{"compound": "Hf2N2Te", "space_group": "P-3m1", "method": "r2SCAN", "cell volume (Z = 1) [Å³]": 81.75}